DFT results

formula	symmetry	case	functional	remark	result
Zn2Au2Y2LaSi4	Immm	-	DFT-r2SCAN	-	energy above hull 86 meV/atom; cohesive energy 4.36 eV/atom; states at Fermi level 0.32 per eV per atom; unenhanced Sommerfeld coefficient 8.2 mJ/(mol K²); density 7.29 g/cm³; formation energy with spin-orbit coupling -0.676 eV/atom
Al2Eu3Ge4	C2/m	-	DFT-r2SCAN	-	energy above hull 5 meV/atom; cohesive energy 3.89 eV/atom; states at Fermi level 0.27 per eV per atom; unenhanced Sommerfeld coefficient 5.67 mJ/(mol K²); density 6.45 g/cm³
CdV2O6	Pnma	-	r²SCAN, harmonic, at constant volume	-	harmonic heat capacity at 298 K by r2SCAN 165.6 J/(mol K)
YHg	Pm-3m	-	DFT-PBEsol	-	mean linear thermal expansion coefficient at 300 K 13.19 10⁻⁶/K; mean Grüneisen parameter at 300 K 1.728; heat capacity at constant pressure at 300 K 51.48 J/(mol K); entropy at 298.15 K 101.28 J/(mol K)
FeB2	-	(10-10) film, thickness ≈ 10 Å, Co substituted for the outermost Fe	PBEsol+DMFT	-	electronic heat capacity coefficient γ 5.700 mJ/(mol K²)
Fe2Y2B2CN	P4mm	-	DFT-r2SCAN	-	energy above hull 60 meV/atom; cohesive energy 6.04 eV/atom; states at Fermi level 0.26 per eV per atom; unenhanced Sommerfeld coefficient 4.88 mJ/(mol K²); density 5.81 g/cm³
non-crystalline Ag–Te (14 at.% Ag and 86 at.% Te)	-	-	r²SCAN+rVV10	a learned potential made the glass	vibrational entropy at 300 K 6.24 k_B per atom; zero-point energy 15.6 meV/atom
MgCu2AsSe4	I-42m	-	DFT-r2SCAN	-	energy above hull 86 meV/atom; cohesive energy 3.23 eV/atom; states at Fermi level 0.42 per eV per atom; unenhanced Sommerfeld coefficient 7.92 mJ/(mol K²); density 4.80 g/cm³